DFT results

At the MS2 level, hcp zinc metal shows an elastic tensor component C66 of 79.6 GPa. As measured, Zn (P63/mmc) has a C66 of 63 GPa (single crystal).